Computed values

Task: estimate the r2SCAN result for CaZn₂ in Imma.
Answer: energy above hull 0.0 meV/atom, cohesive energy 1.99 eV/atom, states at Fermi level 0.46 per eV per atom, unenhanced Sommerfeld coefficient 3.27 mJ/(mol K²) and density 4.59 g/cm³

Q: What does PBEsol+DMFT give for VMo₄S₄Se₆ in P3m1?
A: The electronic heat capacity coefficient γ is 19.89 mJ/(mol K²).